Calculated properties

compound; space group; case; functional; median MFP of heat-carrying phonons [nm]; thermal-conductivity-weighted median phonon group velocity [km s⁻¹]; median lifetime of heat-carrying phonons [ps]
InAlWO₆; P3̄1c, #163; at 600 K; r²SCAN; 19; 3.0; 5.3